Calculated properties

| crystal | symmetry | method | lightness (L*) | redness (a*) | b* value | CIE 1976 a,b chroma |
|---|---|---|---|---|---|---|
| Zr2Ni3Si | #166 | r2SCAN | 78 | 4 | 1 | 4 |
| Ca2RuGaN | #123 | r2SCAN | 86 | -1 | 0.00 | 2 |
| SmAuSb2 | P4/nmm | r2SCAN+rVV10 | 79 | -1 | -1 | 1 |
| Ca2Pd3Ga4Ge | #115 | r2SCAN | 83 | -1 | 7 | 7 |
| HfCoRu2C | P4/mmm | r2SCAN | 75 | 1 | -4 | 4 |
| Y2Zn3Sn3 | #47 | r2SCAN | 86 | 0.00 | 1 | 1 |
| BaPdGe2 | #59 | r2SCAN | 70 | 0.00 | 1 | 1 |
| La4NiGa3 | Pmm2 | r2SCAN | 80 | -2 | 2 | 3 |
| ScFe2BP | #107 | r2SCAN | 76 | 1 | 1 | 2 |
| SrPt2P2 | #129 | r2SCAN | 74 | 2 | 12 | 12 |
| Sc2Rh5GeSi2 | #127 | r2SCAN | 75 | 2 | 4 | 5 |
| La2RuIrB2N2 | #115 | r2SCAN | 71 | 8 | 8 | 11 |
| Mo2Ni | #139 | r2SCAN | 83 | 1 | 1 | 2 |
| Sc2TiSnN | #123 | r2SCAN | 71 | 1 | 5 | 5 |
| Nb4VMo5 | #123 | r2SCAN | 80 | 0.00 | -1 | 1 |
| CaYZnIn | P4mm | r2SCAN | 79 | 0.00 | -4 | 4 |
| RhPtAg | #129 | r2SCAN | 89 | -3 | 5 | 6 |
| Ca2AuZn5 | #63 | r2SCAN | 89 | 0.00 | 3 | 3 |
| BaPt5Ge3 | #63 | r2SCAN | 76 | 0.00 | 3 | 3 |
| La4NiGa | #15 | r2SCAN | 83 | -1 | 4 | 4 |
| V2IrSi2 | P4/mbm | r2SCAN | 77 | -1 | 3 | 3 |
| CrMn | #221 | r2SCAN | 67 | 1 | -6 | 6 |
| Y3ScZn2 | #26 | r2SCAN | 78 | 0.00 | 4 | 4 |
| NaMn7O12 | Im-3 | r2SCAN+U | 50 | 5 | -3 | 6 |